Compound & Space group & Case & Theory & Remark & Result & experimental value \\
\hline
Cs6 O1 Te2 & Fm-3m & - & the learned potential PET-MAD, at its own relaxed structure and not DFT's & - & volume, as a learned potential alone relaxes it 42.15 Å³ per atom; formation energy, as a learned potential alone relaxes it -1.255 eV per atom; energy above rivals, as a learned potential alone relaxes it -39 meV per atom & - \\
ι-Ce7O12 & - & - & r2SCAN & - & density 6.57 g/cm³; energy above competing phases -22 meV/atom; cohesive energy 7.01 eV/atom; states at Fermi level 1.57 per eV per atom & - \\
Cu1 Sc1 Te2 & I-42d & - & r²SCAN+rVV10 & - & volume 29.9 Å³ per atom & - \\
zinc-blende ZnS & - & - & PBEsol, quasi-harmonic to first order & - & mean linear thermal expansion at 300 K by PBEsol 6.9 10⁻⁶/K; mean linear thermal expansion from 300 to 1000 K by PBEsol 7.8 10⁻⁶/K; mean Grüneisen parameter at 300 K by PBEsol 0.83; thermal pressure coefficient at 300 K by PBEsol 1.60 MPa/K & linear thermal expansion coefficient = 6.3 10⁻⁶/K (273 K, multispectral-grade CVD), Grüneisen parameter = -0.14 (zincblende, low-temperature limit, from thermal expansion) \\
Li4Ga2GeAs2 & I-4m2 & - & r2SCAN & - & volume 17.7 Å³ per atom & - \\
BiS2 & C2/m & - & r²SCAN+D4 & - & volume 24.2 Å³ per atom & - \\
Au2 P2 Tl1 & Cmcm & - & r²SCAN+rVV10, for the best-conducting or the mean polarisation & - & energy of the lowest plasmon for the best-conducting or the mean polarisation 11.71 eV & - \\
Mo1 Te2 & - & 2D sheet, two monolayers stacked with a 180° twist, tellurium above molybdenum & rev-vdW-DF2 & - & binding energy of the two layers 0.359 J/m² & - \\
Ga1 Sb2 Tb1 & C222_1 & - & r²SCAN+rVV10 & - & density 7.78 g/cm³; energy above competing phases 74 meV/atom; states at Fermi level 0.19 per eV per atom & - \\
Al1 F6 Tl1 (01-12) & R-3 & - & band alignment in G0W0 (on r²SCAN's bands) & - & surface ionisation energy by G0W0 12.94 eV; surface electron affinity by G0W0 at the most stable face 5.74 eV & - \\
Al1 Ba1 Zn1 & Pmma & - & r²SCAN+rVV10 & - & formation energy -0.24 eV per atom & - \\
Ta2WN3 & P-6m2 & - & PBEsol & without LO-TO splitting & highest zone-center phonon 587 cm⁻¹ & - \\
rock-salt HfC & Fm-3m & - & linear response in PBEsol & - & electron-phonon coupling λ 0.18 & - \\
Ga1 Pt3 Rh2 & C2/m & - & r2SCAN & - & formation energy -0.23 eV per atom & - \\
Cu3 Li3 O4 & Cmmm & - & r²SCAN linear response, mean field & - & mean-field Néel temperature by linear response 379 K & - \\
Mg4 O5 Zn1 & C2/m & - & MACE-MPA-0 (machine-learned potential) & - & bulk modulus 152 GPa & - \\